Calculated properties

Within DFT (r2SCAN), Sr$_4$Bi$_2$O in I4/mmm is found to have a unit cell volume (Z = 2) of 443.1 Å³ and a volume per atom of 31.65 Å³.
Ta$_3$SnS$_6$ in P6$_3$/mcm was studied in MACE-MPA-0 (machine-learned potential), where its unit cell volume (20 atoms) equals 432.9 Å³.
Within PET-MAD-S 1.6 (machine-learned potential), SrZrZn6Ge3 in P-6 is found to have a unit cell volume of 197.1 Å³ and a number of atoms in the cell of 11.
Sc$_2$Co$_6$B in I4/mmm was studied in DFT (r2SCAN), where its unit cell volume equals 213.1 Å³, its number of atoms in the cell equals 18 and its volume per atom equals 11.84 Å³.
Within DFT (r2SCAN), PdTaO4 in Cmmm is found to have a unit cell volume (Z = 2) of 141.7 Å³.
YSc$_2$C$_2$ in P$\bar{3}$m1 was studied in DFT (r2SCAN), where its unit cell volume equals 91.49 Å³ and its number of formula units Z equals 1.
TaGaAs in P4/nmm was studied in DFT (PBEsol), where its unit cell volume (6 atoms) equals 99.31 Å³ and its volume per atom equals 16.55 Å³.
triclinic US₂O₉ in P1̄, #2 was studied in r2SCAN+rVV10, where its unit cell volume equals 329.8 Å³ and its number of formula units Z equals 2.
Sn$_6$S$_5$ in C2/m was studied in PET-OMat-S (machine-learned potential), where its unit cell volume equals 557.6 Å³ and its number of formula units Z equals 2.
Within DFT (r2SCAN), CdZnGa$_4$S$_8$ in P$\bar{4}$ is found to have a unit cell volume of 306.5 Å³ and a number of atoms in the cell of 14.
UMgPt2 in Fm-3m was studied in DFT (r2SCAN), where its unit cell volume (16 atoms) equals 309.3 Å³ and its volume per atom equals 19.33 Å³.
La$_8$Rh$_5$Cu in I$\bar{4}$ was studied in DFT (r2SCAN), where its unit cell volume (28 atoms) equals 735.3 Å³.
BiAsI4Cl2 in P-1 was studied in r2SCAN+D4, where its unit cell volume (Z = 2) equals 605.8 Å³.
WOCl4 in I4 was studied in r2SCAN+D3 (remark: D3 may have made this false), where its unit cell volume equals 281.9 Å³ and its number of atoms in the cell equals 12.
Within PET-OMat-S (machine-learned potential), Ir$_3$RhCo$_4$ in R3m is found to have a unit cell volume (hexagonal axes, Z = 3) of 310.7 Å³.
BaIn$_2$Te$_3$Se in C2 was studied in MACE-MPA-0 (machine-learned potential), where its unit cell volume equals 533.5 Å³ and its number of formula units Z equals 2.
Within DFT (r2SCAN), Ba$_2$TcH$_7$ in Cm is found to have a unit cell volume (Z = 2) of 285.7 Å³.
Within GFN1-xTB (tight binding), titanium dioxide-II is found to have a unit cell volume (12 atoms) of 110.0 Å³ and a volume per atom of 9.163 Å³.
Within PBE+D3(BJ), Ti$_3$Se$_2$Te$_4$ in P3m1 is found to have a unit cell volume (9 atoms) of 213.0 Å³.
Rb6AuH3Cl2 in C2/m was studied in r2SCAN+rVV10, where its unit cell volume equals 758.9 Å³, its number of atoms in the cell equals 24 and its volume per atom equals 31.62 Å³.
Within DFT (PBE), monoclinic HoNi₈Ge₃ in C2/c, #15 is found to have a unit cell volume (Z = 4) of 620.6 Å³.
HfGeZr2S8 in C222 was studied in PET-MAD-S 1.6 (machine-learned potential), where its unit cell volume (Z = 2) equals 560.7 Å³.
Within DFT (PBEsol), CdZn2O3 in Cm is found to have a unit cell volume (24 atoms) of 316.3 Å³.
Within DFT (r2SCAN), YRhPdIn in F$\bar{4}$3m is found to have a unit cell volume (Z = 4) of 298.0 Å³.
Within optPBE-vdW, Li2IrBr4Cl2 in P-1 is found to have a unit cell volume (Z = 1) of 217.3 Å³.
CoAlSi in F-43m was studied in DFT (r2SCAN), where its unit cell volume equals 162.2 Å³, its number of atoms in the cell equals 12 and its volume per atom equals 13.52 Å³.
Sb5AsSe3Te3 in P3m1 was studied in PBE+D3(BJ), where its unit cell volume (12 atoms) equals 334.4 Å³ and its volume per atom equals 27.86 Å³.
MoNi5Si6 in P4mm was studied in DFT (PBEsol), where its unit cell volume equals 142.0 Å³ and its number of atoms in the cell equals 12.
Within OFR2, CaYS$_2$ in R$\bar{3}$m is found to have a unit cell volume (hexagonal axes) of 255.1 Å³ and a number of atoms in the cell of 12.
Within rVV10, SiI4 in I-42m is found to have a unit cell volume (10 atoms) of 415.9 Å³.
FeCoPt in Imm2 was studied in DFT (PBEsol), where its unit cell volume (6 atoms) equals 74.56 Å³ and its volume per atom equals 12.43 Å³.
Within rMS-RPBEl, Mg$_3$STe$_2$ in Imm2 is found to have a unit cell volume (Z = 2) of 367.6 Å³.